First-principles data

Task: estimate the r²SCAN result for BaPdF5 (C2/c) (remark: elastically unstable).
Answer: second-order elastic constant C11 57.9 GPa, second-order elastic constant C12 16.1 GPa, second-order elastic constant C13 40.3 GPa, second-order elastic constant C22 79.0 GPa, second-order elastic constant C23 26.5 GPa and second-order elastic constant C33 100 GPa

Task: estimate the r2SCAN+rVV10 result for BaBiSb (P21/m).
Answer: second-order elastic constant C44 21.5 GPa, second-order elastic constant C55 19.2 GPa, second-order elastic constant C66 29.1 GPa, second-order elastic constant C15 -3.9 GPa, second-order elastic constant C25 0.6 GPa and second-order elastic constant C35 0.5 GPa